DFT results

With r2SCAN+rVV10, we obtain for Fr2GeSe3 (space group C2/m, no. 12) a field gradient Vzz (Ge) of -8.07 ×10²¹ V/m², a field gradient's asymmetry (Ge) of 0.80, a quadrupole coupling size (Ge) of 38.3 MHz and a highest NQR line (Ge) of 6.03 MHz.

Calculations on filled skutterudite PrRu4As12 with r2SCAN yield a field gradient Vzz (Pr) of 0.00 ×10²¹ V/m², a field gradient Vzz (Ru) of 6.71 ×10²¹ V/m², a field gradient's asymmetry (Ru) of 0.00, a quadrupole coupling size (Ru) of 74.6 MHz, a highest NQR line (Ru) of 22.4 MHz and a field gradient Vzz (As) of -14.1 ×10²¹ V/m².

With r2SCAN+rVV10, we obtain for KScGeS4 (space group P2_1/m, no. 11) a field gradient Vzz (K) of -0.93 ×10²¹ V/m², a field gradient's asymmetry (K) of 0.87, a quadrupole coupling size (K) of 1.35 MHz, a highest NQR line (K) of 0.757 MHz, a field gradient Vzz (Sc) of -3.32 ×10²¹ V/m² and a field gradient's asymmetry (Sc) of 0.81.

Calculations on CaTiIr2 (space group P4/mmm, no. 123) with r2SCAN yield a field gradient Vzz (Ca) of -3.45 ×10²¹ V/m², a field gradient's asymmetry (Ca) of 0.00, a quadrupole coupling size (Ca) of 3.40 MHz, a highest NQR line (Ca) of 0.728 MHz, a field gradient Vzz (Ti) of -1.23 ×10²¹ V/m² and a field gradient's asymmetry (Ti) of 0.00.

Calculations on Sc4AsSeS2 (space group P2/m) with r2SCAN yield a field gradient Vzz (As) of 0.35 ×10²¹ V/m², a field gradient's asymmetry (As) of 0.61, a quadrupole coupling size (As) of 2.62 MHz, a highest NQR line (As) of 1.39 MHz, a field gradient Vzz (Se) of 1.93 ×10²¹ V/m² and a field gradient's asymmetry (Se) of 0.00.

Calculations on La3Sb2Te (space group Immm, no. 71) with r2SCAN+rVV10 yield a field gradient Vzz (Sb) of 1.14 ×10²¹ V/m², a field gradient's asymmetry (Sb) of 0.84, a quadrupole coupling size (Sb) of 15.0 MHz, a highest NQR line (Sb) of 4.06 MHz, a field gradient Vzz (Te) of -2.07 ×10²¹ V/m² and a field gradient's asymmetry (Te) of 0.81.

Calculations on TlScGeI6 (space group P312) with r2SCAN+rVV10 yield a field gradient Vzz (Tl) of -1.44 ×10²¹ V/m², a field gradient's asymmetry (Tl) of 0.00, a field gradient Vzz (Sc) of -0.171 ×10²¹ V/m², a field gradient's asymmetry (Sc) of 0.00, a quadrupole coupling size (Sc) of 0.912 MHz and a highest NQR line (Sc) of 0.195 MHz.

Calculations on BaAg2TiF8 (space group P2/m, no. 10) with r2SCAN yield a field gradient Vzz (Ti) of 3.14 ×10²¹ V/m², a field gradient's asymmetry (Ti) of 0.50, a quadrupole coupling size (Ti) of 18.8 MHz and a highest NQR line (Ti) of 3.92 MHz.

With r2SCAN, we obtain for TiNbN2 (space group P4/mmm) a field gradient Vzz (Nb) of -1.31 ×10²¹ V/m², a field gradient's asymmetry (Nb) of 0.00, a quadrupole coupling size (Nb) of 10.1 MHz and a highest NQR line (Nb) of 1.69 MHz.

With r2SCAN, we obtain for Y2PdSn2 (space group C2/m, no. 12) a field gradient Vzz (Pd) of 4.62 ×10²¹ V/m², a field gradient's asymmetry (Pd) of 0.23, a quadrupole coupling size (Pd) of 73.7 MHz and a highest NQR line (Pd) of 21.9 MHz.

With r2SCAN, we obtain for Ca3AuSn3Ge2 (space group P-62m, no. 189) a field gradient Vzz (Ge) of -14.9 ×10²¹ V/m², a field gradient's asymmetry (Ge) of 0.00, a quadrupole coupling size (Ge) of 70.4 MHz and a highest NQR line (Ge) of 11.7 MHz.

With r2SCAN, we obtain for Ca3Cu2Al2 (space group Pbcm, no. 57) a field gradient Vzz (Cu) of 5.61 ×10²¹ V/m², a field gradient's asymmetry (Cu) of 0.15, a quadrupole coupling size (Cu) of 29.8 MHz and a highest NQR line (Cu) of 15.0 MHz.

With r2SCAN, we obtain for Ba2Zn3Al2 (space group C2/m, no. 12) a field gradient Vzz (Ba) of -10.7 ×10²¹ V/m², a field gradient's asymmetry (Ba) of 0.95, a quadrupole coupling size (Ba) of 61.0 MHz, a highest NQR line (Ba) of 34.8 MHz, a field gradient Vzz (Al) of -1.54 ×10²¹ V/m² and a field gradient's asymmetry (Al) of 0.33.

With r2SCAN+U+rVV10, we obtain for KAgMoCl6 (space group P-31c, no. 163) a field gradient Vzz (Mo) of 13.9 ×10²¹ V/m², a field gradient's asymmetry (Mo) of 0.00, a quadrupole coupling size (Mo) of 7.39 MHz, a highest NQR line (Mo) of 2.22 MHz, a field gradient Vzz (Cl) of 11.0 ×10²¹ V/m² and a field gradient's asymmetry (Cl) of 0.61.

With r2SCAN, we obtain for La2RhPt9 (space group Cmmm) a field gradient Vzz (La) of 14.1 ×10²¹ V/m², a field gradient's asymmetry (La) of 0.07, a quadrupole coupling size (La) of 70.3 MHz and a highest NQR line (La) of 15.1 MHz.

With r2SCAN, we obtain for Li3Zn(CO3)(PO4) (space group P2_1, no. 4) a field gradient Vzz (Zn) of -3.24 ×10²¹ V/m², a field gradient's asymmetry (Zn) of 0.44, a quadrupole coupling size (Zn) of 9.55 MHz, a highest NQR line (Zn) of 2.76 MHz, a field gradient Vzz (C) of 2.94 ×10²¹ V/m² and a field gradient's asymmetry (C) of 0.15.

Calculations on LiMnO(AsO4) (space group P-1, no. 2) with r2SCAN+U yield a field gradient Vzz (Li) of -0.181 ×10²¹ V/m², a field gradient's asymmetry (Li) of 0.72, a quadrupole coupling size (Li) of 0.175 MHz, a highest NQR line (Li) of 0.095 MHz, a field gradient Vzz (As) of -2.98 ×10²¹ V/m² and a field gradient's asymmetry (As) of 0.78.

With r2SCAN+rVV10, we obtain for Cs2OsBr2Cl4 (space group I4/mmm, no. 139) a field gradient Vzz (Cs) of 2.13 ×10²¹ V/m², a field gradient's asymmetry (Cs) of 0.82, a quadrupole coupling size (Cs) of 0.177 MHz, a highest NQR line (Cs) of 0.035 MHz and a field gradient Vzz (Br) of 38.7 ×10²¹ V/m².

Calculations on RbBaCrCl6 (space group P-31c, no. 163) with r2SCAN+U+rVV10 yield a field gradient Vzz (Cl) of 11.3 ×10²¹ V/m², a field gradient's asymmetry (Cl) of 0.26, a quadrupole coupling size (Cl) of 22.4 MHz and a highest NQR line (Cl) of 11.3 MHz.

With r2SCAN, we obtain for Zn2(O2)(SeO4)2 (space group P2_1/c, no. 14) a field gradient Vzz (Zn) of -1.72 ×10²¹ V/m², a field gradient's asymmetry (Zn) of 0.98, a quadrupole coupling size (Zn) of 5.09 MHz, a highest NQR line (Zn) of 1.35 MHz, a field gradient Vzz (Se) of -1.68 ×10²¹ V/m² and a field gradient's asymmetry (Se) of 0.84.

Calculations on Y2Pt6ZnB (space group R-3m, no. 166) with r2SCAN yield a field gradient Vzz (Y) of 4.18 ×10²¹ V/m², a field gradient's asymmetry (Y) of 0.00, a field gradient Vzz (Zn) of -9.62 ×10²¹ V/m², a field gradient's asymmetry (Zn) of 0.00, a quadrupole coupling size (Zn) of 28.4 MHz and a highest NQR line (Zn) of 8.52 MHz.

Calculations on fluoro-tremolite Ca2Mg5Si8O22F2 with r2SCAN yield a field gradient Vzz (Ca) of 4.53 ×10²¹ V/m², a field gradient's asymmetry (Ca) of 0.93, a quadrupole coupling size (Ca) of 4.47 MHz, a highest NQR line (Ca) of 0.868 MHz, a field gradient Vzz (F) of -2.49 ×10²¹ V/m² and a field gradient's asymmetry (F) of 0.18.

With r2SCAN, we obtain for Mg3Au3Zn2 (space group Immm, no. 71) a field gradient Vzz (Zn) of -2.14 ×10²¹ V/m², a field gradient's asymmetry (Zn) of 0.17, a quadrupole coupling size (Zn) of 6.31 MHz and a highest NQR line (Zn) of 1.88 MHz.

Calculations on Cs2TiBr4Cl2 (space group C2/m) with r2SCAN+rVV10 yield a field gradient Vzz (Cs) of 2.30 ×10²¹ V/m², a field gradient's asymmetry (Cs) of 0.65, a quadrupole coupling size (Cs) of 0.191 MHz, a highest NQR line (Cs) of 0.039 MHz, a field gradient Vzz (Ti) of -2.29 ×10²¹ V/m² and a field gradient's asymmetry (Ti) of 0.07.